Calculated properties

Crystal & Symmetry & Method & Result \\
\hline
MoIn & P21/m & DFT-PBEsol & unit cell volume 72.97 Å³; number of formula units Z 2 \\
ordered Sr$_{0.4}$Ca$_{0.6}$F$_{2}$ & R$\bar{3}$m & DFT-r2SCAN & unit cell volume (hexagonal axes, 45 atoms) 652.5 Å³ \\
MoSi$_{2}$Ti & Pmm2 & DFT-PBEsol & unit cell volume 57.20 Å³; number of atoms in the cell 4 \\
Tl2SnGeBr6 & P21/c & r²SCAN+rVV10 & unit cell volume 642.6 Å³; number of atoms in the cell 20 \\
CaO$_{6}$SnY$_{2}$ & R3 & DFT-r2SCAN & unit cell volume (hexagonal axes, Z = 3) 416.4 Å³ \\
GeLu & Cmcm & PET-MAD-S 1.6 (machine-learned potential) & unit cell volume 166.5 Å³; number of formula units Z 4 \\
Li$_{3}$NpS$_{4}$ & C2/c & DFT-PBEsol & unit cell volume (32 atoms) 573.0 Å³ \\
CdHg$_{4}$STe$_{4}$ & Imm2 & SOGGA11 & unit cell volume 730.9 Å³; number of formula units Z 2; volume per atom 36.54 Å³ \\
CrO$_{5}$P & Pnma & DFT-r2SCAN & unit cell volume 335.4 Å³; number of formula units Z 4 \\
La$_{4}$P$_{2}$Te$_{3}$ & P$\bar{6}$m2 & MACE-MPA-0 (machine-learned potential) & unit cell volume (Z = 1) 317.8 Å³ \\
O$_{3}$Te & Pnma & DFT-HSE06 & unit cell volume 188.2 Å³; number of formula units Z 4 \\
Hf$_{3}$Ni$_{4}$ & I4/mmm & MACE-MPA-0 (machine-learned potential) & unit cell volume (Z = 2) 217.9 Å³; volume per atom 15.57 Å³ \\